Computed values

[DFT-PBE] ScPd₄In₃ (space group No. 123), no spin: bulk elastic modulus = 117 GPa
[DFT-HSE06] Tl₃GeTe₃ (space group No. 148): theoretical E_g (direct) = 1.01 eV, theoretical energy gap including spin-orbit interaction = 0.92 eV
[DFT-PBE] Rb₂HgSnTe₄ (space group No. 121): magnetic moment = 0.00 μB/atom
[DFT-HSE06] K3Ba2Bi3 (space group I-42m): theoretical bandgap = 0.54 eV